First-principles data

alpha-germanium(II) telluride was studied in HSE06 with spin-orbit coupling, where its HSE06 direct–fundamental gap difference including SOC equals 0.29 eV and its HSE06 band gap reduction due to spin-orbit coupling equals 0.13 eV.